Simulation summary

ReMn2B (Cmcm), (021) surface by DFT-r2SCAN → surface energy per unit area 2.5 J/m²
Co4NiGa5(210) surface (P4/m) by DFT-r2SCAN → surface energy per unit area 1.6 J/m²
Pt12Si5 (I4/m), (321) surface by DFT-r2SCAN (remark: perhaps lowered by a distortion) → surface energy per unit area 1.4 J/m²
Ta5Ir3O(10-10) surface (P6_3/mcm) by DFT-r2SCAN → surface energy per unit area 2.4 J/m²
β-RuP4(11-2) surface, top layer P, then P, 2 P, P, P and 3 Ru by DFT-r2SCAN → surface energy per unit area 1.2 J/m²
ZnS(10-14) surface (R3m) by DFT-r2SCAN (remark: may be polar) → surface energy per unit area 1.0 J/m²
Cs14Rb4O7 (P-3), (01-11) surface by DFT-r2SCAN (remark: perhaps lowered by a distortion) → surface energy per unit area 0.1 J/m²
Sr8Ca(110) surface (I4/mmm), 17.6 Å thick film by r2SCAN+rVV10 → surface energy per unit area 0.4 J/m²
CoV (Pm-3m), (110) surface, 8.1 Å film by DFT-r2SCAN (remark: doubtful) → surface energy per unit area 2.8 J/m²
YIrPtSi2 (P4/nmm), (100) surface, 10.2 Å film by DFT-r2SCAN → surface energy per unit area 1.8 J/m²
Li4Mg4Pt2Au2In3Al(021) surface (Cmm2) by DFT-r2SCAN → surface energy per unit area 0.9 J/m²
scheelite-type CaMoO4(001) surface (I4_1/a) by DFT-r2SCAN → surface energy per unit area 0.6 J/m²
NiPt (Pmma), (011) surface by DFT-r2SCAN → surface energy per unit area 1.9 J/m²
Sr2La2MgTi3O12 (P1), (001) surface by DFT-r2SCAN → surface energy per unit area 1.3 J/m²
PbS2(511) surface (Pa-3) by r2SCAN+rVV10 → surface energy per unit area 0.4 J/m²
HgS(010) surface (C2/c) by DFT-r2SCAN → surface energy per unit area 0.2 J/m²
Y2Al3Si2(001) surface (C2/m), 6.4 Å thick film by MACE-MPA-0 (machine-learned potential) → surface energy per unit area 1.2 J/m²
MnP-type PtGe(210) surface (Pnma) by DFT-r2SCAN → surface energy per unit area 1.1 J/m²
Hf4Zn2O(001) surface (C2/m) by DFT-r2SCAN → surface energy per unit area 1.9 J/m²
TiSnO4(010) surface (Cmmm) by DFT-r2SCAN → surface energy per unit area 1.0 J/m²
Hg3Zn3Se4S2(100) surface (Fdd2) by r2SCAN+rVV10 → surface energy per unit area 0.4 J/m²
Na3Ta8N12 (C2/m), (13-3) surface by DFT-r2SCAN → surface energy per unit area 1.1 J/m²
Rh4Pd(001) surface (Immm), 20.2 Å thick film by DFT-HSE06 (remark: doubtful: it includes the strain energy of another functional's geometry) → surface energy per unit area 2.6 J/m²
Bi4O5Cl2 (P21/c), (100) surface by r2SCAN+rVV10 → surface energy per unit area 0.3 J/m²
Y2Mn3Al9(112) surface (Cmcm) by DFT-r2SCAN → surface energy per unit area 1.6 J/m²
TiV2(103) surface (I4/mmm) by DFT-r2SCAN → surface energy per unit area 2.2 J/m²
Sr17MgCu18P18(01-11) surface (P-3m1) by DFT-r2SCAN → surface energy per unit area 1.0 J/m²
Fe3Pt2Ni(110) surface (P4/mmm), 5.6 Å thick film by DFT-PBEsol → surface energy per unit area 2.5 J/m²
Li3NiIr5Zn(100) surface (Cm), treated as non-magnetic by DFT-r2SCAN → surface energy per unit area 1.8 J/m²
Mg2BiN (Imma), (100) surface by r2SCAN+rVV10 → surface energy per unit area 0.8 J/m²
ZnNi4O5(010) surface (Immm), top layer ZnNi4O5, then ZnNi4O5 by r2SCAN+U → surface energy per unit area 1.1 J/m²
TaMo2O6(110) surface (P4_2nm) by r2SCAN+U+rVV10 → surface energy per unit area 1.3 J/m²